Simulation summary

Q: What does r2SCAN give for HfZrAl4 intermetallic [P63mc, hexagonal]?
A: The enthalpy of formation is -0.6 eV per atom.

Q: What does r2SCAN give for GdIrH6 (gadolinium iridium hydride) [F-43m, cubic]?
A: The enthalpy of formation is -0.6 eV per atom.

Q: What does HSE06 give for BiNbO4 (bismuth niobium oxide) [I41/a, tetragonal]?
A: The enthalpy of formation is -2.1 eV per atom.

Task: estimate the r2SCAN+rVV10 result for AsNb4PTe4 [P-3m1, trigonal].
Answer: enthalpy of formation -0.6 eV per atom

Q: What does r2SCANh give for InHfTaO6 (indium hafnium tantalum oxide) [P-1, triclinic]?
A: The enthalpy of formation is -3.0 eV per atom.

Q: What does PBE give for Sc3P (scandium phosphide) [Pnma, orthorhombic]?
A: The enthalpy of formation is -0.8 eV per atom.

Task: estimate the LDA result for HfCo2Si2 [I4/mmm].
Answer: enthalpy of formation -0.9 eV per atom

Task: estimate the PBE result for CaV2B6 (calcium vanadium boride) [P6/mmm, hexagonal].
Answer: enthalpy of formation -0.6 eV per atom

In the lab, Pd2Si (P-62m) shows a formation enthalpy of -240 kJ/mol (298 K).
Q: What does PBE give for Pd2Si (palladium silicide) [Fm-3m, cubic]?
A: The enthalpy of formation is -0.6 eV per atom.

Q: What does r2SCAN give for NaVN2 (sodium vanadium nitride) [Cmce, orthorhombic]?
A: The enthalpy of formation is -0.8 eV per atom.

Task: estimate the HSE06+D3 result for Hf2N2IBr [Pmm2].
Answer: enthalpy of formation -1.7 eV per atom

Task: estimate the r2SCAN result for F6KNaSi [Pna21, orthorhombic].
Answer: enthalpy of formation -3.4 eV per atom

Q: What does optB88-vdW give for NiAgCu2 intermetallic [I4/mmm, tetragonal]?
A: The enthalpy of formation is 0.1 eV per atom.

Task: estimate the r2SCAN result for TaNbC (tantalum niobium carbide) [P3m1, trigonal].
Answer: enthalpy of formation -0.7 eV per atom

Q: What does r2SCAN give for KAgTe [P63/mmc]?
A: The enthalpy of formation is -0.8 eV per atom.

Q: What does r2SCAN give for NaCu4P2 (sodium copper phosphide) [P42/mnm, tetragonal]?
A: The enthalpy of formation is -0.2 eV per atom.